According to r2SCAN meta-GGA, Sc4HfZr3N8 in R-3m has a g(E_F) of 0.24 per eV per atom. At the r2SCAN+rVV10 level, Pmc21 ScAlN2(010) [wurtzite (10-10)] on I4/mmm BaO2(001) shows a work of separation of 1.29 J/m², a d_min (film–substrate) of 1.51 angstrom and a dipole-induced potential shift at the interface of 0.177 eV. According to r2SCAN meta-GGA, MgPtAu2 in I-4m2 has an unscreened Drude plasma energy of 6.50 eV, a lowest bare plasma energy over all polarisations of 5.75 eV, a LSPR quality factor −ε′/ε″ (λ = 633 nm) of 0.41, a total solar absorptance of an opaque surface of 36 %, a VLT (10 nm film) of 28 % and a width of the energy range where the principal components of Re ε differ in sign of 0.00 eV. At the r2SCAN + SOC level, Ba5Sb3F in I4/mcm (remark: The undoped crystal's own electrons and holes change the coefficient by 10 μV/K or more up to 10¹⁸ per cm³ at 900 K, and the second set's often at heavier doping and lower temperature too. Those values hang on the gap, and on giving electrons and holes the same relaxation time. r2SCAN usually makes a gap too narrow. HSE06 gives these bands a gap of 0.95 eV) shows a n_i(600 K) of 2.6e+16 cm^-3 and a n_i(900 K) of 8e+17 cm^-3.